First-principles data

[r2SCAN] Ba3Ta4O12 (barium tantalum oxide) [Im-3m], (310) surface plane, outermost layer 3 O (out of 4 O), subsurface Ba2Ta2O2: work function = 2.8 eV
[HSE06] TaNb4CN4 [I4mm], (110) surface, 6.6 Å film (remark: doubtful: the k-mesh, or the interpolation on it, may be too coarse): work function = 2.8 eV
[PBEsol] Sc6NiZn5 intermetallic [Cmmm], (010) surface plane, 6.9 Å film: work function = 4.0 eV
[r2SCAN] Y2MnCoSi2C(20-1) [Cm], outermost layer C, subsurface Y and Mn: work function = 3.7 eV
[r²SCAN+rVV10] In3BiTe (indium bismuth telluride) [P2_1/m], (100) surface plane, outermost layer a half layer of In, subsurface In and Bi: work function = 4.1 eV
[r2SCAN] Sr3Ta4O12 (strontium tantalum oxide) [Im-3], (100) surface plane, outermost layer Sr3O4, subsurface 2 O: work function = 1.2 eV
[r²SCAN+rVV10] manganese aluminum germanide (MnAlGe) [Pnma], (100) surface plane, 12.4 Å film: work function = 4.4 eV
[r2SCAN] Y2Co2Cu intermetallic [Immm], (001) surface plane, outermost layer Y, subsurface Co2Cu: work function = 2.6 eV
[r2SCAN] Ca4Fe9O17 (calcium iron oxide) [C2], (100) surface plane, outermost layer a half layer of O, subsurface Ca: work function = 3.3 eV
[r2SCAN] ordered W1.5Mo0.5Cr(110) [P4/mmm], 8.6 Å film: work function = 4.8 eV
[HSE06] Y2TeS [R3m], (11-20) surface, 5.9 Å film: work function = 3.0 eV
[TASK] ScCr2Te4 (scandium chromium telluride) [C2/m], (001) surface plane, 18.4 Å film: work function = 5.1 eV
[r2SCAN] Co3Ni intermetallic [P6_3/mmc], (0001) surface plane: work function = 4.9 eV
[PBEsol] RuRh4Pt4, (100) film, about 8 Å thick (on the ordered crystal's own axes), with Pd for the outermost Pt: work function = 4.7 eV
[PBEsol] Zr4WZn3 [P4/mmm], (110) surface, 9.5 Å film: work function = 4.2 eV
[r2SCAN] Ti4AlBi2 intermetallic [I4/mcm], (110) surface plane, outermost layer a half layer of Bi, subsurface 2 Ti: work function = 4.7 eV